Simulation summary

| Crystal | Space group | System | Theory | Remark | Result |
|---|---|---|---|---|---|
| Sr2MnGaTe5 | Cmc2_1 | - | r²SCAN+rVV10 | - | number of 3d electrons per manganese atom in filled states 5.4; EF-referenced center of mass of the occupied Mn 3d partial DOS -3.30 eV; number of 4s electrons per gallium atom in filled states 1.1; EF-referenced center of mass of the occupied Ga 4s partial DOS -7.09 eV; number of 4p electrons per gallium atom in filled states 1.9; number of 5s electrons per tellurium atom in filled states 1.8 |
| alpha-quartz SiO2 | P3221 | C on O's site next to interstitial F | HSE06 | C_O–F_i can rearrange into a lower defect | metastable (+/2+) level relative to the valence band maximum 0.49 eV; metastable (+/2+) level's depth below the conduction band minimum 7.29 eV; metastable (2-/-) level relative to the valence band maximum 6.92 eV; metastable (2-/-) level's depth below the conduction band minimum 0.86 eV |
| BaLa2Ru | R3m | - | PBEsol | doubtful | avg. Fermi velocity vF 2.538 10⁵ m/s |
| Pb4GeS5 | I4 | - | LDA | doubtful: it includes the strain energy of another functional's geometry | formation enthalpy -0.60 eV atom⁻¹ |
| La2MgPtO6 | R-3 | electrons | r²SCAN + spin-orbit coupling | - | (PF/τ)_max (300 K) 15 ×10¹⁰ W/(m K² s); (PF/τ)_max (600 K) 29 ×10¹⁰ W/(m K² s); (PF/τ)_max (900 K) 34 ×10¹⁰ W/(m K² s) |
| LaAg2GeSi | I4mm | - | r2SCAN | - | lowest optical phonon frequency at Γ (imaginary shown as negative) 77.88 cm⁻¹ |
| Mn2Zr3Se8 | C2/m | - | r²SCAN+rVV10 | - | mh* (∥ b) 0.43 mₑ; mh at 5° to the (100) plane normal 1.1 mₑ; hole effective mass at 5° from the c axis 1.4 mₑ |
| thorium diselenide (ThSe2) | Pnma | - | r²SCAN + spin-orbit coupling | The undoped crystal's own electrons and holes change the coefficient by 10 μV/K or more up to 10¹⁸ per cm³ at 900 K, and the second set's often at heavier doping and lower temperature too. Those values hang on the gap, and on giving electrons and holes the same relaxation time. r2SCAN usually makes a gap too narrow. HSE06 gives these bands a gap of 1.03 eV | intrinsic electrical conductivity in the a direction divided by the relaxation time at 600 K 0.0016 ×10¹⁸ per Ω m s; intrinsic electrical conductivity in the a direction divided by the relaxation time at 900 K 0.042 ×10¹⁸ per Ω m s; undoped electrical conductivity over relaxation time along the b axis at 600 K 0.0014 ×10¹⁸ per Ω m s; undoped electrical conductivity over relaxation time along the b axis at 900 K 0.039 ×10¹⁸ per Ω m s; conductivity-to-relaxation-time ratio (undoped, c direction, 600 K) 0.0019 ×10¹⁸ per Ω m s; conductivity-to-relaxation-time ratio (undoped, c direction, 900 K) 0.046 ×10¹⁸ per Ω m s |
| LiY3GeS7 | P6_3 | - | r2SCAN | - | valence-band hole effective mass within the ab plane 1.5 mₑ; hole mass parallel to the c-axis 5.1 mₑ |
| SrSb2S4 | Cmcm | - | r²SCAN+rVV10 | - | E(VB) − E(VB−1) 0.20 eV |
| Ta4MnSi | P4/mcc | - | r2SCAN | - | bulk modulus 207 GPa |
| alpha-titanium aluminum carbide 312 | - | sheared by +1.5% between the [1-100] and [0001] axes | HSE03 | - | density of states within about 0.4 eV of the Fermi energy 0.244 states/eV per atom; E_strain 1.202 meV atom⁻¹; shear stress 2.041 GPa |